First-principles data

Compound, Symmetry, Functional, Unit cell volume (24 atoms) [Å³]
RbCsNa₂SeS, Imm2, GGA-PBEsol, 719.6